DFT results

formula  space group  method  result
Na5CuO2Te  #123  GGA-PBEsol  density 3.06 g/cm³
Ca5CdPb3  #193  r²SCAN  density 5.70 g/cm³; energy above competing phases 35 meV/atom; cohesive energy 2.83 eV/atom; states at Fermi level 0.67 per eV per atom